Calculations on trigonal SiSb₄S₇ in P-3m1 with r2SCAN+rVV10 yield an elastic modulus C33 of 43.60 GPa, an elastic modulus C44 of 19.54 GPa and a νH of 0.238.
With CAM-B3LYP, we obtain for trigonal BiSrRbBr₆ in P312 an elastic modulus C33 of 8.59 GPa, an elastic modulus C44 of 4.40 GPa, a νH of 0.314, a longitudinal sound velocity vl (polycrystalline) of 2.042 km/s, a polycrystalline transverse sound velocity of 1.064 km/s and a Debye temperature from elastic constants of 100.9 K.